Computed values

[HSE06] MnP-type WP [Pnma, no. 62], biaxially strained by +1.5% in the (001) plane: min. optical phonon freq. at Γ (imag. as negative) = 126.3 cm⁻¹
[r²SCAN] Zr-Mo-Ga compound Zr4MoGa3 [I4/mcm, no. 140], P = 16 GPa: relative change in volume ΔV/V0 = -9.544 %
[r2SCAN+rVV10] BaGeTe3 [C2/m, no. 12]: hydrostatic pressure coefficient of the energy gap = -163 meV/GPa, calculated hydrostatic deformation potential of the gap (dE_g/dlnV) = 3.78 eV, bulk modulus B = 23.2 GPa
[r²SCAN] Mg-Ga compound Mg3Ga7 [C2/m, no. 12]: bare intraband plasma frequency ħω_p = 8.26 eV, smallest principal value of unscreened ħω_p = 7.79 eV, lowest-energy plasmon = 13.58 eV, localised surface plasmon Q factor (−ε1/ε2) for 633 nm light = 1.7, αs (opaque sample) = 13 %, daylight transmittance of a 10 nm film = 10 %